orthorhombic calcium platinum lead oxide (CaPtPb₂O₆) in Cmmm, #65 (+4.5% [100] uniaxial strain, lateral dimensions fixed) was studied in LAK (remark: doubtful: the average over energy may be far from the value at the Fermi level itself, and can even change the other way), where its density of electronic states g(E) within roughly 0.2 eV on either side of the Fermi level equals 0.198 states/eV per atom.
Within HSE12s, Ta2Nb5 in R-3m is found to have a density of electronic states g(E) within roughly 0.2 eV on either side of the Fermi level of 1.194 states/eV per atom.
cubic intermetallic HfPdCoGa in F4̄3m, #216 was studied in HSE06, where its density of electronic states g(E) within roughly 0.2 eV on either side of the Fermi level equals 0.185 states/eV per atom, its spin polarization near E_F equals 51.97 %, its modulus of rigidity (Hill average) equals 62.64 GPa, its Hill Young's modulus E_H equals 165.7 GPa, its elastic stiffness constant C11 equals 200.1 GPa and its elastic stiffness constant C12 equals 133.6 GPa.
The (11-20) surface of CaYS2 in P63/mmc (9.7 Å film) was studied in r²SCAN+D3(BJ)-ATM, where its density of electronic states g(E) within roughly 0.2 eV on either side of the Fermi level equals 0.591 states/eV per atom.